crystal, space group, method, result
AuCuIn2Sn4, P-3m1, r2SCAN, unit-cell volume 200.1 Å³; number of formula units Z 1; volume per atom 25.01 Å³
VTaO4, Cmmm, PBEsol, unit-cell volume 130.4 Å³; number of formula units Z 2
YVO₄, P4/nbm, SG4, unit-cell volume 138.1 Å³; number of atoms in the cell 12
Na₃VSSe₃, R3m, HSE06, unit-cell volume (hexagonal axes) 1035 Å³; number of formula units Z 3
SrAs, P6̄m2, PET-OMat-S (machine-learned potential), unit-cell volume (4 atoms) 126.9 Å³
CsNa₂CuO₂, I4/mmm, r2SCAN, unit-cell volume (12 atoms) 211.7 Å³
Hf3ZrRh2, P4mm, HSE06, unit-cell volume (6 atoms) 112.8 Å³
LaNiBN, P4/nmm, r2SCAN, unit-cell volume 103.8 Å³; number of atoms in the cell 8; volume per atom 12.98 Å³
NbMoPd₄, Pmmm, PBEsol, unit-cell volume 89.35 Å³; number of atoms in the cell 6
Rb₂TeO₂F₄, I4/m, PBEsol, unit-cell volume (18 atoms) 330.3 Å³
CGe₂, I4₁/amd, PBEsol, unit-cell volume 181.7 Å³; number of formula units Z 4
CdZnTe₂, R3m, Stillinger-Weber (force field), unit-cell volume (hexagonal axes) 372.2 Å³; number of atoms in the cell 12; volume per atom 31.01 Å³
Sn2VO4F, P21/c, r²SCAN+rVV10, unit-cell volume (32 atoms) 506.6 Å³; volume per atom 15.83 Å³
CdHgSe₂, P3m1, PET-OMat-S (machine-learned potential), unit-cell volume 121.5 Å³; number of formula units Z 1
Ni2Ga3, P-3m1, PET-OMAD-S (machine-learned potential), unit-cell volume (Z = 1) 67.63 Å³
FeCoPt2, P4/mmm, EAM (force field), unit-cell volume 51.43 Å³; number of atoms in the cell 4; volume per atom 12.86 Å³